As3 Ba3 Pd2 (space group No. 63) was studied in r2SCAN+rVV10, where its magnetic moment equals 0.00 μB per atom.

CrMoB3 (space group Amm2) (1 + 1 superlattice) was studied in MS-B86bl, where its magnetic moment equals 0.30 μB per atom.

Rb2PaUO6 (space group P4/mmm) was studied in r2SCAN, where its magnetic moment equals 0.00 μB per atom.

Within r2SCAN, Nb1 Ti2 Zn1 (space group No. 139) (remark: the magnetic order is undecided) is found to have a magnetic moment of 0.17 μB per atom.

As2 P1 Sr1 (space group No. 12) was studied in r2SCAN, where its magnetic moment equals 0.00 μB per atom.

Within r2SCAN, Ba2Ag (space group C2/m) is found to have a magnetic moment of 0.05 μB per atom.

S3 Se1 Ta2 (space group No. 187) was studied in r2SCAN+rVV10, where its magnetic moment equals 0.23 μB per atom.

Within r2SCAN, Al1 Cr1 H6 (space group No. 148) is found to have a magnetic moment of 0.38 μB per atom.

Cl4 Co1 F2 K2 (space group No. 12) was studied in r2SCAN+U, where its magnetic moment equals 0.00 μB per atom.

Within r2SCAN, Co15 Fe1 Ni4 (space group No. 123) is found to have a magnetic moment of 1.68 μB per atom.

vanadium tetraphosphide (VP4) (space group No. 15) was studied in r2SCAN, where its magnetic moment equals 0.00 μB per atom.

Cr2Pd9Sn (space group P4/mmm) was studied in r2SCAN, where its magnetic moment equals 0.00 μB per atom.

Mn1 Pt2 Sn1 (space group No. 225) was studied in OFR2, where its magnetic moment equals 1.04 μB per atom.

In2USnSe4 (space group P2/m) was studied in r2SCAN+rVV10, where its magnetic moment equals 0.00 μB per atom.

Experimentally, Fe0.6Rh0.4 (alloy) has a saturation moment per atom of 2.26 μB (0 K). Within PBEsol, Fe3 Rh2 (space group No. 139) is found to have a magnetic moment of 2.14 μB per atom.

cerium gallate (CeGaO3) (space group No. 62) was studied in r2SCAN+U, where its magnetic moment equals 0.20 μB per atom.

Within r2SCAN, NiZrWN4 (space group P4122) is found to have a magnetic moment of 0.00 μB per atom.

Co8 Fe4 Ga3 Ge1 (space group No. 166) was studied in r2SCAN, where its magnetic moment equals 1.33 μB per atom.

Al1 Ga2 Pt5 (space group No. 55) was studied in r2SCAN, where its magnetic moment equals 0.00 μB per atom.

Within B3PW91, manganese monoselenide (MnSe) (space group No. 26) (at the lattice parameters of MnS) is found to have a magnetic moment of 0.00 μB per atom.

Within r2SCAN, SrRh4Sb12 (space group Im-3) is found to have a magnetic moment of 0.00 μB per atom.

Fe2 La2 O7 Ra1 (space group No. 139) was studied in r2SCAN+U, where its magnetic moment equals 0.00 μB per atom.

Co2 Fe1 Ga2 Hf1 Ir2 (space group No. 115) was studied in mBEEF, where its magnetic moment equals 0.74 μB per atom.

Within r2SCAN+rVV10, La2CoSb3 (space group P63/mmc) (remark: the magnetic order is undecided) is found to have a magnetic moment of 0.04 μB per atom.

Mg2GeSiN4 (space group Pmn21) was studied in r2SCANh, where its magnetic moment equals 0.00 μB per atom.

Within PBEsol, a (100)-oriented Cu1 Gd1 O3 surface (space group No. 62) (d_slab = 9.4 Å) is found to have a magnetic moment of 1.40 μB per atom.

Within HSE06, O5 Sn1 Zr2 (space group No. 65) is found to have a magnetic moment of 0.00 μB per atom.

Within rSCAN, Au2 Ga1 Mn1 (space group No. 225) (at the lattice parameters of MnRh2Ga) is found to have a magnetic moment of 0.96 μB per atom.

As35 Ga17 In18 Mn1 Se1 (space group No. 6) was studied in r2SCAN+rVV10, where its magnetic moment equals 0.00 μB per atom.

dicalcium cuprate (Ca2CuO3) (space group No. 71) was studied in LDA (remark: in its own antiferromagnetic order), where its magnetic moment equals 0.00 μB per atom.

Within r2SCAN, Sc5CoPt4 (space group P4/mmm) is found to have a magnetic moment of 0.00 μB per atom.

Within WC, Cr1 O4 S1 (space group No. 15) is found to have a magnetic moment of 0.67 μB per atom.